{"compound": "Nb2VIr9", "space_group": "P4/mmm", "method": "DFT-r2SCAN", "E above hull [meV atom⁻¹]": 20, "cohesive energy Ec [eV/atom]": 7.43, "total DOS at the Fermi energy [per eV per atom]": 0.34, "γ_band [mJ/(mol K²)]": 9.7, "volumetric mass density [g/cm^3]": 18.78, "formation energy per atom including spin-orbit coupling [eV/atom]": -0.619}
{"compound": "ZrTiCuAu", "space_group": "P4mm", "method": "DFT-r2SCAN", "E above hull [meV atom⁻¹]": 66, "cohesive energy Ec [eV/atom]": 4.75, "total DOS at the Fermi energy [per eV per atom]": 0.60, "γ_band [mJ/(mol K²)]": 5.64, "volumetric mass density [g/cm^3]": 9.72, "formation energy per atom including spin-orbit coupling [eV/atom]": -0.340}
{"compound": "Ba2Cu2CoO2S2", "space_group": "I4/mmm", "method": "DFT-r2SCAN", "S_vib at 50 K [J/(mol K)]": 36.9, "S_vib at 100 K [J/(mol K)]": 107.1, "S_vib at 200 K [J/(mol K)]": 221.4, "S_vib at 298 K [J/(mol K)]": 300.6, "S_vib at 600 K [J/(mol K)]": 450.0, "S_vib at 1000 K [J/(mol K)]": 563.4}
{"compound": "LaNiIn4", "space_group": "Pmma", "method": "DFT-r2SCAN", "E above hull [meV atom⁻¹]": 99, "cohesive energy Ec [eV/atom]": 3.43, "total DOS at the Fermi energy [per eV per atom]": 0.60, "γ_band [mJ/(mol K²)]": 8.52, "volumetric mass density [g/cm^3]": 7.86}